## Mg2SnGeP4 (space group I-4), Sb_Ge, under the most favorable growth conditions for the defect
r²SCAN with HSE06 band edges results
formation energy with Fermi level in mid gap: 1.09 eV

## Cu2SiTe3 (space group Cc), Te vacancy, site 4a at 0.39 0.42 0.13, in the growth that favours it most
r²SCAN+rVV10 with HSE06 band edges results
remark: further charges may be stable
formation energy with Fermi level in mid gap: 2.04 eV

## Cu2In2SeS3 (space group C2), F on Se's site, in the growth that favours it most
r²SCAN with HSE06 band edges results
remark: further charges may be stable
formation energy with Fermi level in mid gap: 0.89 eV

## wurtz-stannite Li2CdSiS4, V_S, Wyckoff site 4b, x = 0.22, y = 0.83, z = 0.88, growth conditions minimizing the defect formation energy
r²SCAN with HSE06 band edges results
remark: further charges may be stable
formation energy with Fermi level in mid gap: 1.76 eV

## Li3HoSb2 (space group P-3m1), V_Ho, under the most favorable growth conditions for the defect
r²SCAN with HSE06 band edges results
remark: further charges may be stable
formation energy with Fermi level in mid gap: 1.03 eV

## C10H8Cl4O6Pb (space group C2/c), V_H, 8f (0.23, 0.42, 0.75), at equilibrium with the competing phases the host would decompose into
r²SCAN+rVV10 with HSE06 band edges results
formation energy with Fermi level in mid gap: 1.08 eV

## MgAl2TiO6 (space group R3), F_O, Wyckoff site 9b, x = 0.06, y = 0.7, z = 0.28, growth conditions minimizing the defect formation energy
r²SCAN with HSE06 band edges results
remark: further charges may be stable
formation energy with Fermi level in mid gap: -0.55 eV

## NaCaSiO3(OH) (space group P2_1), V_H, under the most favorable growth conditions for the defect
r²SCAN with HSE06 band edges results
formation energy with Fermi level in mid gap: -0.12 eV

## ScTaO4 (space group Pnc2), Sc on Ta's site, in the growth that favours it most
r²SCAN with HSE06 band edges results
formation energy with Fermi level in mid gap: 0.54 eV

## Mg2Zn3SeS4 (space group I-4m2), V_Mg, under the most favorable growth conditions for the defect
r²SCAN with HSE06 band edges results
remark: further charges may be stable
formation energy with Fermi level in mid gap: 1.41 eV

## Rb2ThF6 (space group P-62m), Th_Rb, under the most favorable growth conditions for the defect
r²SCAN with HSE06 band edges results
formation energy with Fermi level in mid gap: -5.97 eV

## In2Te2Se (space group Cc), N on Te's site, site 4a at 0.15 0.28 0.9, in the growth that favours it most
r²SCAN+rVV10 with HSE06 band edges results
remark: further charges may be stable
formation energy with Fermi level in mid gap: 2.75 eV

## BaGa2Se4 (space group Cccm), Si_Ga, under the most favorable growth conditions for the defect
r²SCAN+rVV10 with HSE06 band edges results
remark: further charges may be stable
formation energy with Fermi level in mid gap: 0.15 eV

## KAgO (space group I4/mmm), V_Ag, under the most favorable growth conditions for the defect
r²SCAN with HSE06 band edges results
formation energy with Fermi level in mid gap: 1.23 eV

## chalcopyrite Ga2AsP, Ho_Ga, under the most favorable growth conditions for the defect
r²SCAN with HSE06 band edges results
formation energy with Fermi level in mid gap: 2.27 eV

## orthorhombic SiP2 (space group Pbam), C_P, 4h position, fractional coordinates 0.04, 0.88, 0.5, optimal growth conditions for forming this defect
r²SCAN+rVV10 with HSE06 band edges results
formation energy with Fermi level in mid gap: 1.72 eV

## hexagonal La2O3, Hf_La, under the most favorable growth conditions for the defect
r²SCAN with HSE06 band edges results
formation energy with Fermi level in mid gap: -0.52 eV

## Sc2Se2S (space group C2/m), Sc_i, under the most favorable growth conditions for the defect
r²SCAN with HSE06 band edges results
remark: further charges may be stable
formation energy with Fermi level in mid gap: -0.95 eV

## LiBeN (space group P21/c), interstitial H, in the growth that favours it most
r²SCAN with HSE06 band edges results
formation energy with Fermi level in mid gap: 1.34 eV

## C16H8F4N2S2 (space group P2_1/c), Cl_F, 4e site (0.17, 0.05, 0.11), in equilibrium with the decomposition products of the host
r²SCAN+rVV10 with HSE06 band edges results
formation energy with Fermi level in mid gap: 0.26 eV

## SrLaAsSe (space group R3m), H_i, under the most favorable growth conditions for the defect
r²SCAN+rVV10 with HSE06 band edges results
formation energy with Fermi level in mid gap: 0.94 eV

## CdInAsS (space group R3m), As_S, under the most favorable growth conditions for the defect
r²SCAN+rVV10 with HSE06 band edges results
formation energy with Fermi level in mid gap: 0.38 eV

## 15R-ZnS, Li_Zn, Wyck. 3a, frac. coords. 0 0 0, most defect-favoring growth limit
r²SCAN with HSE06 band edges results
remark: further charges may be stable
formation energy with Fermi level in mid gap: -0.19 eV

## orthorhombic SiSe2, Cr_Si, under the most favorable growth conditions for the defect
r²SCAN+rVV10 with HSE06 band edges results
remark: further charges may be stable
formation energy with Fermi level in mid gap: 1.32 eV

## RbTi2Br9 (space group P2/c), Se on Br's site, site 2f at 0.5 0.46 0.25, in equilibrium with the phases into which the crystal would decompose
r²SCAN+rVV10 with HSE06 band edges results
formation energy with Fermi level in mid gap: 1.25 eV

## MgZnSe2 (space group Pmn2_1), Pr_Zn, under the most favorable growth conditions for the defect
r²SCAN+rVV10 with HSE06 band edges results
formation energy with Fermi level in mid gap: 1.13 eV

## CdBeS2 (space group I-42d), S_i, under the most favorable growth conditions for the defect
r²SCAN with HSE06 band edges results
formation energy with Fermi level in mid gap: 2.19 eV

## GeSb2Te4 (space group R3m), H_i, under the most favorable growth conditions for the defect
r²SCAN+rVV10 with HSE06 band edges results
remark: further charges may be stable
formation energy with Fermi level in mid gap: 1.57 eV

## HgCd3Te4 (space group P-4m2), Te on Hg's site, in the growth that favours it most
r²SCAN+rVV10 with HSE06 band edges results
remark: further charges may be stable
formation energy with Fermi level in mid gap: 1.18 eV

## BaSe2 (space group C2/c), Br_Se, under the most favorable growth conditions for the defect
r²SCAN+rVV10 with HSE06 band edges results
formation energy with Fermi level in mid gap: 0.62 eV

## Mg3ZnO4 (space group Pm-3m), H_i, under the most favorable growth conditions for the defect
r²SCAN with HSE06 band edges results
formation energy with Fermi level in mid gap: 2.18 eV

## Ba6Te3SeS2 (space group C2/m), V_S, under the most favorable growth conditions for the defect
r²SCAN+rVV10 with HSE06 band edges results
remark: further charges may be stable
formation energy with Fermi level in mid gap: -0.81 eV